Simulation summary

ThAl4C4(130) surface in I4/m, no. 87 by DFT-r2SCAN (remark: on (130), C next to Th, H to C and Th) → dissociative adsorption barrier of gas-phase CH4 (r2SCAN) 0.64 eV, activation barrier E_a for CH4(ads) dissociation calculated with the r2SCAN functional 0.80 eV, r2SCAN TS energy for CH4 dissociation relative to the gas-phase molecule and clean surface 0.64 eV